formula	space group	functional	unit-cell volume [Å³]	number of atoms in the cell
MgPb2SnTe4	#10	GGA-PBEsol	247.8	8